At the r2SCAN level, orthorhombic Zr4C2As (Cmcm, No. 63) shows a number of electrons per f.u. not assigned to any atom of 0.03.
According to r2SCAN, hexagonal La3CoIn (P63/mmc, No. 194) has an EFG tensor eigenvalue V_zz for La of 4.32 ×10²¹ V/m², a quadrupole asymmetry parameter for lanthanum of 0.40, a size of the La NMR quadrupolar coupling C_Q of 21.5 MHz, a highest nuclear quadrupole resonance frequency of lanthanum of 4.54 MHz, an EFG tensor eigenvalue V_zz for Co of -4.86 ×10²¹ V/m² and a quadrupole asymmetry parameter for cobalt of 0.00.
At the r2SCAN with HSE06's shift level, non-crystalline Al0.5Si0.28Y0.22OxNy (N/(N+O) = 0.3) (remark: a learned potential made the glass) shows a theoretical E_g (Tauc) of 4.92 eV and a n (λ = 633 nm) of 1.862.
According to PBEsol+DMFT, FeGe2 (I4/mcm) (+0.8% biaxial strain in the (110) plane) has a largest local d moment surviving at long times in the paramagnet of 0.960 Bohr magnetons, a max. d-shell μ_inst of 1.915 Bohr magnetons and a mass enhancement factor of 2.642.